Calculated properties

* BaGe2Te4 (I4/m): r²SCAN+rVV10 permittivity at 633 nm (ε1) 9.6, permittivity at 633 nm (ε2) 6.5
* HfTiCSe (R3m): DFT-r2SCAN interband ε2 (0.5 eV) 28, interband ε2 (0.75 eV) 39, interband ε2 (1 eV) 34, interband ε2 (1.25 eV) 23, interband ε2 (1.5 eV) 18, interband ε2 (2 eV) 13
* Mo3RuCN (Imm2): DFT-r2SCAN longest distance from Ru to its first shell of neighbours 2.149 Å
* ScZrCo2 (P4/mmm): DFT-r2SCAN interband ε2 (0.5 eV) 26, interband ε2 (0.75 eV) 13, interband ε2 (1 eV) 8.8, interband ε2 (1.25 eV) 9.2, interband ε2 (1.5 eV) 15, interband ε2 (2 eV) 16